Calculated properties

## Rh1 Se6 Ta2 (C2/m, No. 12)
r2SCAN+rVV10 results
relaxation strain of the exfoliated layer: 0.0 %
basal spacing of the crystal: 6.36 Å
closest atomic contact between neighboring layers: 3.67 Å

## I3 In1 Sn1 (Cmcm, No. 63), Se at the I position (site 2 of 2), 1 out of 18
HSE results
remark: doubtful
computed width of the largest electronic gap close to EF: 0.823 eV

## La2Au2Sn (P4/mbm)
r²SCAN results
lightness in the CIE L*a*b* color space: 79
CIELAB a*: 0.00
yellowness (b*): 6
C* (CIELAB color): 6

## Sc₂Se₃ (scandium(III) selenide) (P3̄m1, No. 164)
r2SCAN+rVV10 results
electron density-of-states effective mass: 2.0 m_e
effective density of states in the conduction band at 300 K: 7e+19 per cm³
energy separation to the next conduction band: 0.91 eV
valence-band hole effective mass: 0.76 m_e
DOS effective mass m*_DOS (holes): 2.4 m_e
effective density of states in the valence band at 300 K: 9.6e+19 per cm³

## ZnIr2S4 (Fd-3m)
r²SCAN results
centroid of the Zn-projected phonon DOS: 140 cm^-1
centroid of the Ir-projected phonon DOS: 159 cm^-1
centroid of the S-projected phonon DOS: 326 cm^-1

## Ga3 Sc2 Zn3 (Pmmm, No. 47)
r²SCAN results
lightness in the CIE L*a*b* color space: 83
CIELAB a*: -2
yellowness (b*): -2
C* (CIELAB color): 3

## CsHS (cesium hydrosulfide) (P2₁/m, No. 11)
r²SCAN results
V/N: 31 Å³/atom

## I4/mmm BaO2(001) on F-43m BP(110)
r2SCAN+rVV10 with HSE06 band edges results
valence band lineup (BaO₂ measured from BP): -0.0910 eV
conduction band lineup (BaO₂ measured from BP): 1.82 eV

## Fe3 Ge1 Ti2 (P6₃/mmc, No. 194)
r²SCAN results
d ln M/d ln V: 1.75
bulk modulus B: 147 GPa

## HfS₂ (hafnium disulfide) (Fd3̄m, No. 227), Nb at the Hf position
r2SCAN with HSE06 band edges results
trap level Et − Ev (+/0): 1.08 eV
trap depth Ec − Et (+/0): 0.35 eV

## Ba2 Ga1 N1 Sb1 (P2₁/m, No. 11)
r2SCAN+rVV10 results
DOS at EF: 0.39 per eV per atom

## La4 Mg3 Sc1 (P4/mmm, No. 123)
r²SCAN results
absorption cross section per unit volume of a small sphere in water from 400 to 700 nm: 19 μm²/μm³
absorption cross section per unit volume of a small sphere in water from 700 to 1350 nm: 5.1 μm²/μm³